Within r²SCAN, the scandium gallium aluminum oxide ScGaAl2O6 (R3) is found to have a conventional cell volume (hexagonal axes, 30 atoms) of 283.2 Å³.
Within r²SCAN, hcp Al is found to have a conventional cell volume (2 atoms) of 32.02 Å³ and a volume per atom of 16.01 Å³.
BiIn2GaS6 (P21/m) was studied in GGA-PBEsol, where its conventional cell volume (Z = 2) equals 462.9 Å³ and its volume per atom equals 23.14 Å³.
Tl2La2GeSiO8 (P21) was studied in r²SCAN, where its conventional cell volume equals 416.6 Å³ and its number of atoms in the cell equals 28.
LaY3Sb3Bi (Immm) was studied in r²SCAN, where its conventional cell volume (Z = 2) equals 507.8 Å³.
the manganese gallium silicide MnGa2Si3 (Cmcm) was studied in r²SCAN, where its conventional cell volume equals 345.1 Å³ and its number of formula units Z equals 4.
zircon DyVO4 was studied in revPBE+D3, where its conventional cell volume (Z = 4) equals 321.1 Å³.
CoAs (I4/mmm) was studied in r²SCAN+rVV10, where its conventional cell volume (8 atoms) equals 139.7 Å³.
Ga4AlInN2As4 (P1) was studied in r²SCAN, where its conventional cell volume equals 228.8 Å³, its number of formula units Z equals 1 and its volume per atom equals 19.07 Å³.
Within GGA-PBEsol, Cd4SnSiO8 (P2/m) is found to have a conventional cell volume (14 atoms) of 165.9 Å³.
Within r²SCAN+rVV10, Pb2As3O6Cl (Pnma) is found to have a conventional cell volume (48 atoms) of 841.4 Å³.
Within RPBE, rock-salt TmAs (Fm-3m) is found to have a conventional cell volume (Z = 4) of 194.5 Å³.
the titanium zinc nitride Ti2ZnN (R-3m) was studied in vdW-DF-C09, where its conventional cell volume (hexagonal axes, 12 atoms) equals 151.9 Å³ and its volume per atom equals 12.65 Å³.
Within PET-MAD-S 1.6 (machine-learned potential), intermetallic WAl4 (I4/m) is found to have a conventional cell volume (Z = 2) of 150.7 Å³ and a volume per atom of 15.07 Å³.
Within GGA-PBEsol, intermetallic TiNb2Mo (F-43m) is found to have a conventional cell volume (Z = 4) of 263.1 Å³ and a volume per atom of 16.44 Å³.
In2GaAlSbAs3 (Cm) was studied in PET-OMAD-S (machine-learned potential), where its conventional cell volume equals 861.2 Å³, its number of formula units Z equals 4 and its volume per atom equals 26.91 Å³.
the indium silver cobalt antimonide In3Ag2Co2Sb3 (P3m1) was studied in OFR2, where its conventional cell volume (10 atoms) equals 207.7 Å³.
Within GGA-PBEsol, intermetallic Ag12Bi3Sn (P4/mmm) is found to have a conventional cell volume (Z = 1) of 308.4 Å³.
CuGe2As3 (Imm2) was studied in DFT-LDA, where its conventional cell volume (12 atoms) equals 262.8 Å³ and its volume per atom equals 21.90 Å³.
Mg3Cu3S4Te2 (P3m1) was studied in GGA-PBEsol, where its conventional cell volume (Z = 1) equals 262.2 Å³.
Within GGA-PBEsol, CaSiAs2 (I-42d) is found to have a conventional cell volume (Z = 4) of 374.8 Å³.
InGa3BSb5 (R3m) was studied in HSE, where its conventional cell volume (hexagonal axes, 30 atoms) equals 834.9 Å³ and its volume per atom equals 27.83 Å³.
Within GGA-PBEsol, CoNi2Cu (R-3m) is found to have a conventional cell volume (hexagonal axes) of 127.1 Å³, a number of atoms in the cell of 12 and a volume per atom of 10.59 Å³.
Within GGA-PBEsol, Al5P4As (I-4) is found to have a conventional cell volume (20 atoms) of 419.7 Å³.